DFT results

Compound  Space group  System  Theory  Remark  Result
Fm-3m ErAs(100) on R-3m RbHoS2(0001)  -  -  r2SCAN+rVV10 with HSE06 band edges  this method failed a lab check: a barrier's change between two metals on one substrate; 4f levels left out  electron Schottky barrier 2.86 eV; hole Schottky barrier 0.30 eV
LaCeCu2Si2  P-3m1  -  optB86b-vdW+U  -  atomic volume 20.3 Å³/atom
ThRh4B4  P42/nmc  -  r2SCAN meta-GGA  -  mean imaginary dielectric constant ε₂ due to interband transitions at wavelengths of 800 to 2500 nm 37
Zr2TiSe3Te3  P3m1  -  DFT-LDA  -  lowest Γ-point phonon frequency excluding acoustic modes (imaginary reported as negative) 23.81 cm^-1
ScRhPdCd  F-43m  -  DFT (PBEsol)  -  lowest Γ-point phonon frequency excluding acoustic modes (imaginary reported as negative) 136.4 cm^-1
Y6Cu4AgAu  I4/mmm  -  r2SCAN+SOC  -  atomic volume 21.6 Å³/atom
TbVO4 (terbium orthovanadate)  I41/amd  hole carriers  r2SCAN+SOC  -  peak τ-scaled power factor σS²/τ at room temperature 17 ×10¹⁰ W/(m K² s); peak τ-scaled power factor σS²/τ at 600 K 42 ×10¹⁰ W/(m K² s); peak τ-scaled power factor σS²/τ at 900 K 55 ×10¹⁰ W/(m K² s)
CaMnAl11  C2/m  -  r2SCAN meta-GGA  -  d ln M/d ln V 2.11; B 75.3 GPa
SrIn2P2  P63/mmc  -  HSE06 hybrid DFT  -  calculated energy gap 0.94 eV
BaLaAuTe3  Pnma  temperature: 300  Boltzmann equation in PET-MAD, on a structure that the potential relaxed and DFT didn't  -  average lattice thermal conductivity at room temperature from the Boltzmann transport equation with a machine-learned potential 0.42 W m⁻¹ K⁻¹; κph at room temperature along the most thermally conductive direction, from the BTE using a machine learning potential (MLP) 0.59 W m⁻¹ K⁻¹; MLIP-BTE phonon thermal conductivity at room temperature, minimised over all directions 0.29 W m⁻¹ K⁻¹; ratio of largest to smallest principal lattice thermal conductivity at room temperature from the phonon Boltzmann equation with a machine-learnt potential 2.04; directionally averaged lattice thermal conductivity κL of the isotopically pure crystal at room temperature from the phonon BTE with an ML potential 0.42 W m⁻¹ K⁻¹; MLIP-BTE average phonon linewidth normalized by frequency at room temperature 7.73 %
Sr2Pd2Ga  Immm  -  r2SCAN meta-GGA  -  average Bader charge of Sr 1.30 e; average Bader charge of Pd -1.15 e; average Bader charge of Ga -0.30 e
La3BiO7  Cmcm  -  r2SCAN meta-GGA  -  average vibrational frequency of the lanthanum atoms 133 cm^-1; average vibrational frequency of the bismuth atoms 159 cm^-1; average vibrational frequency of the oxygen atoms 356 cm^-1
Sc2IrNiPt2  C2/m  -  DFT (PBEsol)  -  bulk modulus K 201 GPa
CdGa4As4Se  R3m  -  r2SCAN+SOC  The undoped crystal's own electrons and holes change the coefficient by 10 μV/K or more up to 10¹⁸ per cm³ at 900 K, and the second set's often at heavier doping and lower temperature too. Those values hang on the gap, and on giving electrons and holes the same relaxation time. r2SCAN usually makes a gap too narrow. HSE06 gives these bands a gap of 1.04 eV  Seebeck coefficient Sa of the undoped material at 600 K -412 uV/K; Seebeck coefficient Sa of the undoped material at 900 K -291 uV/K; Seebeck coefficient Sc of the undoped material at 600 K -549 uV/K; Seebeck coefficient Sc of the undoped material at 900 K -360 uV/K
LaTaIr2Al  I-4m2  -  r2SCAN meta-GGA  -  λ_dip (reflectance) 570 nm; reflectance at the dip 43 %
In(HF2)F2  C2/c  -  r2SCAN+SOC  -  spin splitting of the valence band 0.00 meV; valence-band linear Rashba/Dresselhaus spin-splitting coefficient 0.00 eV Å; spin-orbit-induced spin splitting in the conduction band 0.00 meV; spin-splitting strength α in the conduction band 0.00 eV Å